Computed values

crystal	symmetry	theory	remark	result
tetragonal Zr4Fe5Al	P4/mmm	r2SCAN	-	magnetic moment per formula unit 2.55 μB
orthorhombic ScCr2Co	Pmma	r2SCAN	-	total magnetic moment 0.25 μB per formula unit
trigonal LaMnSbO6	P312	optB86b-vdW+U	other calculations of this phase find no net moment	M_tot per f.u. 3.00 μB
L11 NiCu	-	PBE	doubtful	total magnetic moment 0.21 μB per formula unit